Computed values

## KCuBrCl2 (space group I4/mcm)
r2SCAN+rVV10 results
unit cell volume (20 atoms): 479.6 Å³